compound	space group	method	result
Sr2Cu2Ag	Immm	DFT (r2SCAN)	magnitude of the Cu quadrupole coupling constant 27.7 MHz; highest-frequency Cu NQR line 14.3 MHz; electric field gradient (EFG) V_zz at silver nuclei 8.53 ×10²¹ V/m²; η of the EFG at Ag 0.70
Ti2Co3Ge	P63/mmc	DFT (r2SCAN)	magnitude of the Co quadrupole coupling constant 29.8 MHz; highest-frequency Co NQR line 6.30 MHz; electric field gradient (EFG) V_zz at germanium nuclei -5.75 ×10²¹ V/m²; η of the EFG at Ge 0.00; magnitude of the Ge quadrupole coupling constant 27.3 MHz; highest-frequency Ge NQR line 4.54 MHz
Cu6AlGe	Pmm2	DFT (r2SCAN)	magnitude of the Ge quadrupole coupling constant 11.0 MHz; highest-frequency Ge NQR line 1.83 MHz
CaIn2Te4	Cccm	r²SCAN+rVV10	magnitude of the In quadrupole coupling constant 82.5 MHz; highest-frequency In NQR line 12.9 MHz
ScAuZn4	P6/mmm	DFT (r2SCAN)	magnitude of the Zn quadrupole coupling constant 12.9 MHz; highest-frequency Zn NQR line 3.88 MHz
RbKTe2	P-62m	r²SCAN+rVV10	magnitude of the K quadrupole coupling constant 0.029 MHz; highest-frequency K NQR line 0.016 MHz
Ni2RuZn	P4/mmm	DFT (r2SCAN)	magnitude of the Ru quadrupole coupling constant 7.59 MHz; highest-frequency Ru NQR line 2.28 MHz; electric field gradient (EFG) V_zz at zinc nuclei -2.15 ×10²¹ V/m²; η of the EFG at Zn 0.00; magnitude of the Zn quadrupole coupling constant 6.34 MHz; highest-frequency Zn NQR line 1.90 MHz
CsUZrTe5	Pmma	r²SCAN+rVV10	magnitude of the Zr quadrupole coupling constant 25.2 MHz; highest-frequency Zr NQR line 7.53 MHz
Hf2Ru5InB2	P4/mbm	DFT (r2SCAN)	magnitude of the In quadrupole coupling constant 80.0 MHz; highest-frequency In NQR line 13.3 MHz; electric field gradient (EFG) V_zz at boron nuclei 0.23 ×10²¹ V/m²; η of the EFG at B 0.25; magnitude of the B quadrupole coupling constant 0.230 MHz; highest-frequency B NQR line 0.116 MHz
Na2ZnPo2	Ibam	r²SCAN+rVV10	magnitude of the Zn quadrupole coupling constant 2.05 MHz; highest-frequency Zn NQR line 0.587 MHz; electric field gradient (EFG) V_zz at polonium nuclei -48.7 ×10²¹ V/m²; η of the EFG at Po 0.27
La4RuCu	C2/c	DFT (r2SCAN)	magnitude of the Cu quadrupole coupling constant 7.33 MHz; highest-frequency Cu NQR line 3.70 MHz
C16H10BrF3N2O	P-1	r²SCAN+rVV10	magnitude of the Br quadrupole coupling constant 549 MHz; highest-frequency Br NQR line 275 MHz
Mg2Ag5Zn	Pbam	DFT (r2SCAN)	magnitude of the Zn quadrupole coupling constant 1.55 MHz; highest-frequency Zn NQR line 0.459 MHz
CsCrGeTe3	P21/m	r²SCAN+rVV10	magnitude of the Cr quadrupole coupling constant 2.40 MHz; highest-frequency Cr NQR line 1.30 MHz; electric field gradient (EFG) V_zz at germanium nuclei -6.59 ×10²¹ V/m²; η of the EFG at Ge 0.17; magnitude of the Ge quadrupole coupling constant 31.2 MHz; highest-frequency Ge NQR line 5.19 MHz
Ni2PtCu2Ga2	C2/m	DFT (r2SCAN)	magnitude of the Cu quadrupole coupling constant 12.0 MHz; highest-frequency Cu NQR line 6.08 MHz; electric field gradient (EFG) V_zz at gallium nuclei -2.24 ×10²¹ V/m²; η of the EFG at Ga 0.78; magnitude of the Ga quadrupole coupling constant 9.28 MHz; highest-frequency Ga NQR line 5.09 MHz
B8 AlAs	-	DFT (r2SCAN)	magnitude of the As quadrupole coupling constant 9.57 MHz; highest-frequency As NQR line 4.79 MHz
MgTiCu4In2	P4/mmm	DFT (r2SCAN)	magnitude of the Ti quadrupole coupling constant 6.30 MHz; highest-frequency Ti NQR line 1.35 MHz; electric field gradient (EFG) V_zz at copper nuclei -1.03 ×10²¹ V/m²; η of the EFG at Cu 0.25; magnitude of the Cu quadrupole coupling constant 5.47 MHz; highest-frequency Cu NQR line 2.76 MHz
LaScRh2Ga2	P-3m1	DFT (r2SCAN)	magnitude of the Ga quadrupole coupling constant 8.35 MHz; highest-frequency Ga NQR line 4.18 MHz
SrPtCu2	Pmmn	DFT (r2SCAN)	magnitude of the Cu quadrupole coupling constant 32.9 MHz; highest-frequency Cu NQR line 16.4 MHz
CaAl2GeO6	C2/c	DFT (r2SCAN)	magnitude of the Al quadrupole coupling constant 3.46 MHz; highest-frequency Al NQR line 1.01 MHz; electric field gradient (EFG) V_zz at germanium nuclei -6.28 ×10²¹ V/m²; η of the EFG at Ge 0.55; magnitude of the Ge quadrupole coupling constant 29.8 MHz; highest-frequency Ge NQR line 4.84 MHz
Ba2GaAlTe5	Cmc21	r²SCAN+rVV10	magnitude of the Al quadrupole coupling constant 2.54 MHz; highest-frequency Al NQR line 0.674 MHz
CrI3	R-3	r²SCAN+U+rVV10	magnitude of the I quadrupole coupling constant 700 MHz; highest-frequency I NQR line 207 MHz
La8GeAs3Te4	R-3m	r²SCAN+rVV10	magnitude of the As quadrupole coupling constant 8.18 MHz; highest-frequency As NQR line 4.43 MHz
CsRb2GdF6	C2/m	DFT (r2SCAN)	magnitude of the Rb quadrupole coupling constant 12.4 MHz; highest-frequency Rb NQR line 6.93 MHz; electric field gradient (EFG) V_zz at gadolinium nuclei -3.09 ×10²¹ V/m²; η of the EFG at Gd 0.81; magnitude of the Gd quadrupole coupling constant 94.9 MHz; highest-frequency Gd NQR line 52.4 MHz
Zr2Ni2InSb	I-42d	DFT (r2SCAN)	magnitude of the Ni quadrupole coupling constant 8.33 MHz; highest-frequency Ni NQR line 4.77 MHz; electric field gradient (EFG) V_zz at indium nuclei -0.80 ×10²¹ V/m²; η of the EFG at In 0.00; magnitude of the In quadrupole coupling constant 14.8 MHz; highest-frequency In NQR line 2.47 MHz
HfPt4Zn2In	P4/mmm	DFT (r2SCAN)	magnitude of the In quadrupole coupling constant 57.2 MHz; highest-frequency In NQR line 9.53 MHz
Ca2MgAu3Al4	P-4m2	DFT (r2SCAN)	magnitude of the Mg quadrupole coupling constant 3.26 MHz; highest-frequency Mg NQR line 0.978 MHz
Y4MgRuZn2	R-3m	DFT (r2SCAN)	magnitude of the Ru quadrupole coupling constant 58.3 MHz; highest-frequency Ru NQR line 17.5 MHz; electric field gradient (EFG) V_zz at zinc nuclei 0.70 ×10²¹ V/m²; η of the EFG at Zn 0.00; magnitude of the Zn quadrupole coupling constant 2.07 MHz; highest-frequency Zn NQR line 0.622 MHz
Pd3Au3Zn2	P-62m	DFT (r2SCAN)	magnitude of the Zn quadrupole coupling constant 9.26 MHz; highest-frequency Zn NQR line 2.78 MHz
CaBe2P2	P-3m1	DFT (r2SCAN)	magnitude of the Be quadrupole coupling constant 0.058 MHz; highest-frequency Be NQR line 0.029 MHz; electric field gradient (EFG) V_zz at phosphorus nuclei -0.31 ×10²¹ V/m²; η of the EFG at P 0.00
SrScGa2	P4/mmm	DFT (r2SCAN)	magnitude of the Sc quadrupole coupling constant 18.6 MHz; highest-frequency Sc NQR line 3.98 MHz; electric field gradient (EFG) V_zz at gallium nuclei -0.28 ×10²¹ V/m²; η of the EFG at Ga 0.00; magnitude of the Ga quadrupole coupling constant 1.17 MHz; highest-frequency Ga NQR line 0.583 MHz
La8Bi3SbTe4	R-3m	r²SCAN+rVV10	magnitude of the Sb quadrupole coupling constant 19.7 MHz; highest-frequency Sb NQR line 5.90 MHz